Simulation summary

| Crystal | Space group | Functional | Remark | Result |
|---|---|---|---|---|
| cubic CsMnF3 | Pm-3m | MACE-MPA-0 (machine-learned potential) | not the ground state | volume of the conventional unit cell 85.66 Å³; number of atoms in the cell 5 |
| Tl<sub>2</sub>H<sub>2</sub>I<sub>3</sub>Br | Fmm2 | DFT-LDA | - | unit cell volume 910.9 Å³; number of atoms in the cell 32; volume per atom 28.47 Å³ |